Compound  Symmetry  System  Method  Theoretical band gap [eV]
Ba2Sr3As4  P21/c  -  HSE06  1.29
Ba2TiTaO6  P4/mmm  on the lattice of Ba2AlTaO6  SCAN+rVV10  0.00